{"formula": "ZrPdAg", "sg": "P4/nmm", "xc": "EAM (force field)", "conventional cell volume (Z = 2) [Å³]": 112.1}